Calculated properties

## Sn4PtS9Se (Cm)
MACE-MPA-0+D3(BJ) (machine-learned potential) results
unit-cell volume (30 atoms): 656.1 Å³

## rock-salt NaBr (Fm-3m)
LDA results
unit-cell volume (8 atoms): 193.3 Å³

## KZn2P2 (potassium zinc phosphide) (I4/mmm)
r2SCAN results
unit-cell volume (Z = 2): 213.6 Å³

## intermetallic WCu4Al (Cmmm)
optB88-vdW results
unit-cell volume: 157.6 Å³
number of atoms in the cell: 12

## intermetallic CaMg5Ga2 (Immm)
PBEsol results
unit-cell volume (16 atoms): 360.8 Å³

## ZrNbN2 (zirconium niobium nitride) (Imma)
PET-MAD-S 1.6 (machine-learned potential) results
unit-cell volume (32 atoms): 367.6 Å³
volume per atom: 11.49 Å³

## rocksalt tin monophosphide
PBE results
unit-cell volume: 174.0 Å³
number of atoms in the cell: 8

## HfZrZnCuSn4 (Pmm2)
MACE-MPA-0 (machine-learned potential) results
unit-cell volume (8 atoms): 164.5 Å³
volume per atom: 20.56 Å³

## CdHgSTe (R3m)
Stillinger-Weber (force field) results
unit-cell volume (hexagonal axes, 12 atoms): 349.4 Å³

## In2AlGaP3As (Pmm2)
PBE results
unit-cell volume: 193.5 Å³
number of formula units Z: 1

## BaCa2O3 (barium calcium oxide) (Immm)
MS0 results
unit-cell volume: 206.5 Å³
number of formula units Z: 2
volume per atom: 17.21 Å³

## BaPrCuTe3 (barium praseodymium copper telluride) (Cmcm)
PBE results
unit-cell volume (24 atoms): 801.6 Å³

## InGaBP3 (P3m1)
PET-OMAD-S (machine-learned potential) results
unit-cell volume: 112.0 Å³
number of formula units Z: 1

## intermetallic TiRhCo4 (F-43m)
PBEsol results
unit-cell volume: 283.0 Å³
number of formula units Z: 4

## α-gallium oxyhydroxide
r²SCAN+rVV10 results
unit-cell volume (16 atoms): 129.8 Å³
volume per atom: 8.110 Å³

## intermetallic CoSnBi (R-3m)
HSE06+D3(BJ) results
unit-cell volume (hexagonal axes, Z = 6): 361.1 Å³

## Cs2SiAsP (Ima2)
PBEsol results
unit-cell volume (20 atoms): 670.6 Å³

## Ti6AlSnC2 (Fm-3m)
MACE-MPA-0 (machine-learned potential) results
unit-cell volume: 586.3 Å³
number of formula units Z: 4

## Y2SbTe (R-3m)
PBEsol results
unit-cell volume (hexagonal axes, Z = 3): 341.3 Å³

## Cs3Ag3Sb2 (cesium silver antimonide) (R-3m)
r2SCAN results
unit-cell volume (hexagonal axes): 906.0 Å³
number of formula units Z: 3

## BiPb2TaO6 (Amm2)
r²SCAN+rVV10 results
remark: doubtful: it relaxed to a cell whose proportions differ from the given one's by over 8%
unit-cell volume: 327.9 Å³
number of atoms in the cell: 20

## ScAl3N4 (scandium aluminum nitride) (Pm)
LDA results
unit-cell volume: 88.00 Å³
number of formula units Z: 1

## Tl2FeRhO6 (thallium iron rhodium oxide) (R3)
r²SCAN+U results
unit-cell volume (hexagonal axes): 351.9 Å³
number of formula units Z: 3

## Cr2Co (I4/mmm)
MACE-MPA-0 (machine-learned potential) results
unit-cell volume: 66.21 Å³
number of atoms in the cell: 6
volume per atom: 11.04 Å³

## Li3YP2 (lithium yttrium phosphide) (P-3m1)
WC results
unit-cell volume (Z = 1): 94.97 Å³

## rocksalt strontia
r²SCAN+D3(BJ) results
unit-cell volume (Z = 4): 136.5 Å³

## intermetallic FeRu3 (P63/mmc)
r2SCAN results
unit-cell volume (8 atoms): 104.8 Å³
volume per atom: 13.10 Å³

## Sn3Br2I4 (P-3m1)
r²SCAN+rVV10 results
unit-cell volume: 347.6 Å³
number of formula units Z: 1

## Ga2NAs (R3m)
LDA results
unit-cell volume (hexagonal axes): 196.3 Å³
number of atoms in the cell: 12

## MgHf2N3 (P-3m1)
r2SCAN results
unit-cell volume: 67.86 Å³
number of formula units Z: 1
volume per atom: 11.31 Å³

## intermetallic Y2Rh9Zn8 (R-3m)
r2SCAN results
unit-cell volume (hexagonal axes, 57 atoms): 897.8 Å³

## intermetallic TiW2Co (Imm2)
EAM (force field) results
unit-cell volume (8 atoms): 123.6 Å³